Within DFT (r2SCAN), Ca6Ga2N (space group Fm-3m) is found to have an energy above hull of 26 meV/atom, a cohesive energy of 3.10 eV/atom and a density of 2.75 g/cm³.